First-principles data

- MnFe3Co10 [Pm]: MACE-MPA-0 (machine-learned potential) mixing energy relative to Mn2Co5 and Fe2Co5 in the R-3m structure 0.493 meV atom⁻¹